DFT results

Na4Zn2SnGe (Amm2) / r2SCAN / permittivity at 633 nm (ε1): 21 / permittivity at 633 nm (ε2): 22
Nb4C2SbAs (P-6m2) / r2SCAN / permittivity at 633 nm (ε1): -2.3 / permittivity at 633 nm (ε2): 21
ScTiCo (P4/nmm) / r2SCAN / permittivity at 633 nm (ε1): 1.3 / permittivity at 633 nm (ε2): 18
Ta5Cr4Mn (P4/mmm) / r2SCAN / permittivity at 633 nm (ε1): 9.3 / permittivity at 633 nm (ε2): 23
Sc5PdIn4 (P4/mmm) / r2SCAN / permittivity at 633 nm (ε1): 2.8 / permittivity at 633 nm (ε2): 15
MnNi9Si2 (P4/mmm) / r2SCAN / permittivity at 633 nm (ε1): -9.3 / permittivity at 633 nm (ε2): 28
Pt5Al (Cmmm) / r2SCAN / permittivity at 633 nm (ε1): -8.9 / permittivity at 633 nm (ε2): 30
BaAg2Au (R-3m) / r2SCAN / permittivity at 633 nm (ε1): -6.6 / permittivity at 633 nm (ε2): 7.5
Zr6In5Ga (Immm) / r2SCAN / permittivity at 633 nm (ε1): 3.0 / permittivity at 633 nm (ε2): 17
Sc5ZnGa4 (P4/mmm) / r2SCAN / permittivity at 633 nm (ε1): -1.3 / permittivity at 633 nm (ε2): 26
Ca3Y5 (P4/mmm) / r2SCAN / permittivity at 633 nm (ε1): -6.1 / permittivity at 633 nm (ε2): 12
Pd4Cu3In (I4/mmm) / r2SCAN / permittivity at 633 nm (ε1): -8.4 / permittivity at 633 nm (ε2): 18
Zr2VMn3 (R-3m) / r2SCAN / permittivity at 633 nm (ε1): 4.4 / permittivity at 633 nm (ε2): 23
Sr2YPt9 (R-3m) / r2SCAN / permittivity at 633 nm (ε1): -8.5 / permittivity at 633 nm (ε2): 21
La4AuAl3 (P4/mmm) / r2SCAN / permittivity at 633 nm (ε1): -7.6 / permittivity at 633 nm (ε2): 25
La2Cu3Si3 (Amm2) / r2SCAN / permittivity at 633 nm (ε1): 4.0 / permittivity at 633 nm (ε2): 16
La2Ni2GeSi (P4mm) / r2SCAN / permittivity at 633 nm (ε1): 0.81 / permittivity at 633 nm (ε2): 17
Ba3Pd3In (Cmcm) / r2SCAN / permittivity at 633 nm (ε1): -1.7 / permittivity at 633 nm (ε2): 11
Sc3Ni2Zn3 (P-62m) / r2SCAN / permittivity at 633 nm (ε1): -5.7 / permittivity at 633 nm (ε2): 14
ZrTa2W (P4/mmm) / r2SCAN / permittivity at 633 nm (ε1): -1.2 / permittivity at 633 nm (ε2): 22
Ba2SbO4 (I4/mmm) / r2SCAN / permittivity at 633 nm (ε1): 2.3 / permittivity at 633 nm (ε2): 0.12
Cs2HgCl (Cmcm) / r2SCAN+rVV10 / permittivity at 633 nm (ε1): 1.1 / permittivity at 633 nm (ε2): 2.6
PtSb2 (Pnnm) / r2SCAN / permittivity at 633 nm (ε1): 20 / permittivity at 633 nm (ε2): 27
La2Pd4Ge3Sb (P-4m2) / r2SCAN / permittivity at 633 nm (ε1): -1.7 / permittivity at 633 nm (ε2): 13